Calculations on AuPd<sub>3</sub>Cr (space group C2/c, No. 15) (ferromagnetic) with DFT-PBEsol yield a formation energy of 0.0 eV per atom. With DFT-r2SCAN, we obtain for SnAl<sub>2</sub>Pt<sub>9</sub> (space group P4/mmm, No. 123) a formation energy of -0.6 eV per atom.